{"compound": "tetragonal Mg2Pb2SnSe5", "space_group": "I4/mmm, No. 139", "method": "PET-OMAD-S (machine-learned potential)", "unit cell volume (Z = 2) [Å³]": 502.0, "volume per atom [Å³]": 25.10}